PET-OMAD-S+D3(BJ) (machine-learned potential) run on ZrSe5 [Cmcm, orthorhombic] finished: volume = 23.5 A^3/atom
r²SCAN shifted to the HSE06 gap run on orthorhombic strontium bismuth tantalate [Cmc21, orthorhombic] finished: refractive index na at 589 nm = 2.26, refractive index n along [010] at λ = 589 nm = 2.27, refractive index nc at 589 nm = 2.27; vs lab value: SrBi2Ta2O9 (Cmc21): refractive index = 2.25 (film, at 1064 nm)
DFT (r2SCAN) run on Zr2NbC3 [Pnma, orthorhombic] finished: elastic tensor component C44 = 180 GPa, elastic tensor component C55 = 212 GPa, elastic tensor component C66 = 180 GPa
r²SCAN+rVV10 run on Tl2Nb3Br9 [C2/m, monoclinic], absolute temperature 300 K finished: lattice thermal conductivity along the a axis within a single 100 nm grain = 0.40 W/m-K, lattice thermal conductivity along the b axis within a single 100 nm grain = 0.28 W/m-K, c-axis lattice thermal conductivity of a single 100 nm grain = 0.34 W/m-K